Computed values

zinc-blende ZnS (F-43m), at 10 GPa; revPBE+D3(BJ); calculated smallest direct gap 2.739 eV [expt.: ZnS (sphalerite, F-43m) at ambient pressure: band gap = 3.6 eV (at Γ)]